Task: estimate the PBEsol + SOC result for PtAuAl4 [P4/mmm].
Answer: root-mean-square Fermi velocity 0.97 ×10⁶ m/s, logarithmic average phonon frequency ω_log 17 meV, Allen–Dynes root-mean-square phonon frequency ω_2 25 meV, EPC constant λ × second moment of the phonon energy ⟨ω²⟩ 240 meV², phonon energy at 50% of the integrated e-ph coupling strength λ 26 meV and maximum phonon energy 44 meV